Calculated properties

HYO2 (Pmn2_1) was studied in DFT (PBE), where its unit-cell volume equals 93.91 Å³, its number of formula units Z equals 2 and its volume per atom equals 11.74 Å³.

Within RPBE, half-Heusler TiCoSb is found to have a conventional cell volume of 209.3 Å³, a number of formula units Z of 4 and a volume per atom of 17.44 Å³.

Within r2SCAN meta-GGA, the lithium uranium hafnium selenide Li2UHf2Se6 (C2/m) is found to have a volume of the unit cell of 512.4 Å³, a number of formula units Z of 2 and a volume per atom of 23.29 Å³.

Within r2SCAN meta-GGA, alpha-GeTe is found to have a conventional cell volume (hexagonal axes) of 166.0 Å³, a number of atoms in the cell of 6 and a volume per atom of 27.67 Å³.

B20 MnSi was studied in PET-OMat-S (machine-learned potential), where its unit-cell volume equals 92.44 Å³ and its number of atoms in the cell equals 8.

Cu4Cd2SiGeS8 (Pm) was studied in r2SCAN meta-GGA, where its cell volume equals 311.2 Å³ and its number of atoms in the cell equals 16.

Within r2SCAN meta-GGA, intermetallic LiHfPdIn (F-43m) is found to have a unit-cell volume (Z = 4) of 270.0 Å³ and a volume per atom of 16.87 Å³.

Co2Zr2TaN5 (P1) was studied in r2SCAN+rVV10, where its volume of the unit cell (Z = 2) equals 219.0 Å³.

AlB2-type VB2 was studied in DFT-LDA, where its unit-cell volume equals 22.42 Å³ and its number of atoms in the cell equals 3.

Na2SrSiO4 (I-42m) was studied in DFT (PBEsol), where its cell volume V (16 atoms) equals 207.7 Å³.

Within DFT (PBEsol), Mg4ZnS3Se2 (Cm) is found to have a unit-cell volume of 463.5 Å³, a number of formula units Z of 2 and a volume per atom of 23.18 Å³.

Within r2SCAN meta-GGA, trigonal Se (P3221) is found to have a conventional cell volume (3 atoms) of 87.14 Å³ and a volume per atom of 29.05 Å³.

Within Stillinger-Weber (force field), Zn5STe4 (R3m) is found to have a unit-cell volume (hexagonal axes) of 795.9 Å³ and a number of formula units Z of 3.

Within DFT (PBEsol), Ca2BiH2 (I4/mmm) is found to have a unit cell volume of 189.7 Å³, a number of atoms in the cell of 10 and a volume per atom of 18.97 Å³.

Within HSEsol, intermetallic NiZn13 (C2/m) is found to have a volume of the conventional unit cell (28 atoms) of 388.0 Å³.

Within DFT (PBE), intermetallic CuAl3 (Pm-3m) is found to have a cell volume (4 atoms) of 60.76 Å³.

Within r2SCANh, CaCu16In8B7Se31Br (P1) is found to have a volume of the conventional unit cell of 1356 Å³ and a number of atoms in the cell of 64.

Within rVV10, cubic SiAs2 is found to have a volume of the conventional unit cell (12 atoms) of 236.9 Å³.

Within DFT (PBEsol), BeTe (F-43m) is found to have a unit cell volume of 176.1 Å³, a number of formula units Z of 4 and a volume per atom of 22.01 Å³.

Ta3AsTe3 (P63/m) was studied in r2SCAN meta-GGA, where its unit cell volume (14 atoms) equals 334.5 Å³.

the lanthanum yttrium aluminum oxide LaYAl2O6 (R32) was studied in DFT (PBE), where its volume of the unit cell (hexagonal axes) equals 323.7 Å³ and its number of formula units Z equals 3.

SnGe3Se4 (I4/mmm) was studied in DFT (PBEsol), where its unit cell volume (16 atoms) equals 364.6 Å³.

Within r2SCAN+rVV10, P4Te3Se3 (Cm) is found to have a cell volume V of 503.0 Å³, a number of formula units Z of 2 and a volume per atom of 25.15 Å³.

Within DFT (PBEsol), L21 Ni2MnSn is found to have a volume of the conventional unit cell of 212.0 Å³, a number of formula units Z of 4 and a volume per atom of 13.25 Å³.